{"formula": "orthorhombic C7 W2 Y5", "sg": "No. 65", "xc": "r2SCAN", "mean Bader atomic volume of yttrium [Å³]": 14.2, "mean Bader atomic volume of tungsten [Å³]": 17.9, "mean Bader atomic volume of carbon [Å³]": 13.9}
{"formula": "InNb2O6", "sg": "C2/m", "xc": "r2SCAN", "E_form [eV atom⁻¹]": -2.5}
{"formula": "Y2Ni5Ge3", "sg": "Cmc21", "xc": "r2SCAN", "N_4d(EF) of Y in states/(eV·Y atom)": 0.67, "N_3d(EF) of Ni in states/(eV·Ni atom)": 0.75, "N_4s(EF) of Ge in states/(eV·Ge atom)": 0.033, "N_4p(EF) of Ge in states/(eV·Ge atom)": 0.44}
{"formula": "monoclinic Ag1 Al8 Gd2 Ge4 Pt1", "sg": "No. 12", "xc": "SevenNet-l3i5 (machine-learned potential)", "Voigt–Reuss–Hill shear modulus [GPa]": 21.15, "E_VRH [GPa]": 58.69, "Poisson's ratio (Voigt–Reuss–Hill average)": 0.388, "speed of sound (longitudinal, polycrystalline) [km s⁻¹]": 4.461, "polycrystalline shear wave velocity [km s⁻¹]": 1.911, "Debye temperature (elastic) [K]": 236.3}
{"formula": "tetragonal Pt₂Si(112)/tetragonal SrHCl(001)", "xc": "r2SCAN+rVV10", "remark": "this method failed a lab check: work of separation", "work of separation (WoS) [J/m²]": 0.36}
{"formula": "monoclinic O11 Se2 V2", "sg": "No. 15", "case": "oxygen self-interstitial", "xc": "r2SCAN with HSE06 band edges", "remark": "further charges may be stable", "ZPL position for electron capture by a center of charge +1 [eV]": 1.87, "E_rel (e⁻ capture at q = +1) [eV]": 1.19, "PL band maximum ħω_max for radiative capture of a CBM electron in charge state +1 [eV]": 0.69, "emission linewidth at room temperature for electron capture by the +1 charge state [eV]": 0.64}
{"formula": "hexagonal Co19 P12 Zr5", "sg": "No. 189", "xc": "r2SCAN", "mean Bader atomic volume of zirconium [Å³]": 12.6, "mean Bader atomic volume of cobalt [Å³]": 10.5, "mean Bader atomic volume of phosphorus [Å³]": 13.9}
{"formula": "rhombohedral F6 Ge1 Mg1", "sg": "No. 148", "case": "evaluated at temperature T = 300 K", "xc": "r2SCAN", "phonon frequency at which cumulative κ_lat reaches 50% of the total [cm⁻¹]": 74, "phonon frequency at which cumulative κ_lat reaches 90% of the total [cm⁻¹]": 230}
{"formula": "monoclinic C₁₄H₁₄CdN₆O₃S₂", "sg": "No. 15", "xc": "r2SCAN+rVV10", "out-of-plane (⊥ ab) electron effective mass m* [m_e]": 5.6, "b-axis electron effective mass [m_e]": 6.6, "electron effective mass along a [m_e]": 19}
{"formula": "tetragonal Ba2 Nb3 O10 Tl1", "sg": "No. 123", "xc": "r2SCAN shifted to the HSE06 gap", "ordinary index no at 589 nm (E ⊥ c)": 2.20, "RI at 589 nm (along c)": 2.22}
{"formula": "cubic Cd7 Mg1 Te8(2 1 0)", "sg": "No. 216", "case": "terminated by half a plane of Te, with 4 Cd beneath, from the bulk band edges", "xc": "r2SCAN+rVV10", "VBM depth below vacuum [eV]": 6.1}
{"formula": "ScPt2Ag", "sg": "P4/mmm", "xc": "r2SCAN", "bulk modulus B0 [GPa]": 175}